Calculated properties

formula	symmetry	method	wire-grid PER at 365 nm [dB]	wire-grid transmission for the passed polarisation at 365 nm [%]
CaVO2	R-3m	Meep, on r2SCAN+U with the gap of HSE06	0.6	95